According to r²SCAN, the Eu-Tl-In compound Eu$_{2}$TlIn$_{3}$ (P3m1) has a worst-axis ρ$_{0λ}$ of 133 ×10⁻¹⁶ Ω m² and a current spin polarization of 33 %.
According to r²SCAN+rVV10, YMgSc$_{4}$Se$_{8}$ (yttrium magnesium scandium selenide) (R3m) has a worst-axis ρ$_{0λ}$ of 43.8 ×10⁻¹⁶ Ω m².
At the r²SCAN level, CoNiSi (cobalt nickel silicide) (Pnma) shows a worst-axis ρ$_{0λ}$ of 17.1 ×10⁻¹⁶ Ω m² and a current spin polarization of 57 %.
According to r²SCAN, Ti5FeRu4 (P4/mmm) has a worst-axis ρ$_{0λ}$ of 39.4 ×10⁻¹⁶ Ω m².
At the r²SCAN level, the Pd-In-Al compound Pd$_{5}$In$_{2}$Al (Pbam) shows a worst-axis ρ$_{0λ}$ of 20.4 ×10⁻¹⁶ Ω m².